Computed values

SrCaZnAsP (100) surface (Cmc2₁), SrCaZnAsP termination above SrCaZnAsP by r2SCAN -> tensile surface stress averaged over directions -0.2 N/m
YIrGe₂ (100) surface (Immm), YIrGe₂ termination above YIrGe₂ by r2SCAN -> tensile surface stress averaged over directions 1.7 N/m
BaCuAs (10-12) surface (P6₃/mmc), CuAs termination above 2 Ba by r2SCAN+rVV10 -> tensile surface stress averaged over directions 0.3 N/m
zirconium tetrachloride (010) surface (P2/c), 2 Cl termination above Zr by r2SCAN+rVV10 -> tensile surface stress averaged over directions 0.0 N/m
Mg3RuPd2Sn3 (P-62m), (10-10) surface, ending in Mg over Pd by r2SCAN -> tensile surface stress averaged over directions 1.7 N/m
low-temperature monoclinic barium bismuthate (111) surface (P2₁/c), 2 O termination above 2 O and O by r2SCAN -> tensile surface stress averaged over directions 0.0 N/m
chromium(II) chloride (100) surface (Pnnm), Cl termination above Cr by r2SCAN+U -> tensile surface stress averaged over directions 0.2 N/m
Sc₄C₂As (130) surface (Cmcm), As termination above Sc by r2SCAN -> tensile surface stress averaged over directions 1.8 N/m
Ti4P3 (I-43d), (100) surface, ending in half a plane of P over 2 Ti by r2SCAN -> tensile surface stress averaged over directions 1.8 N/m
BiCu₂O₄ (110) surface (I4₁/a), a half layer of Bi termination above O by r2SCAN -> tensile surface stress averaged over directions 0.8 N/m
Y₃Co₃Al (010) surface (Cmcm), 2 Y termination above Co by r2SCAN -> tensile surface stress averaged over directions 1.7 N/m
Nb₅AlSn₂ (101) surface (I4/mcm), Nb termination above Sn by r2SCAN -> tensile surface stress averaged over directions 1.5 N/m
CuTi₂O₂(PO₄)₂ (100) surface (P2₁/c), a half layer of Cu termination above O by r2SCAN -> tensile surface stress averaged over directions 1.1 N/m
Ti₂VIn (101) surface (P4/mmm), a half layer of V termination above Ti by r2SCAN -> tensile surface stress averaged over directions 0.8 N/m
Ba4InIr3O12 (C2/m), (110) surface, ending in half a plane of In over Ba, O, 2 O, BaO and 2 O by r2SCAN -> tensile surface stress averaged over directions 0.6 N/m
Hf3NbO (Pm-3m), (110) surface, ending in half a plane of Hf over HfNbO by r2SCAN -> tensile surface stress averaged over directions 2.2 N/m
Ge₂Te₃ (10-11) surface (P-31m), Te termination above Ge by r2SCAN+rVV10 -> tensile surface stress averaged over directions 0.1 N/m
C₆H₂Cl₄InN₂S₄ (010) surface (Cmcm), 2 N termination above 4 S and 2 Cl by r2SCAN+rVV10 -> tensile surface stress averaged over directions 0.0 N/m
RbY₃F₁₀ (111) surface (Fm-3m), 3 F termination above 3 F and RbY₃ by r2SCAN -> tensile surface stress averaged over directions 1.9 N/m
ReBe2 (P63/mmc), (10-10) surface, ending in half a plane of Be over 2 Be and Re2Be by r2SCAN -> tensile surface stress averaged over directions 2.2 N/m
skutterudite iridium triarsenide (100) surface, a half layer of As termination above As and Ir by r2SCAN -> tensile surface stress averaged over directions 1.6 N/m
LaAu₃In₄ (112) surface (P4/mmm), Au termination above 2 In by r2SCAN -> tensile surface stress averaged over directions 1.3 N/m
tricopper silicide (100) surface (Pmmn), Cu₃Si termination above Cu₃Si by r2SCAN -> tensile surface stress averaged over directions 4.2 N/m
Hf₂Ni₃Si₄ (101) surface (Cmce), Hf termination above Si by r2SCAN -> tensile surface stress averaged over directions 3.0 N/m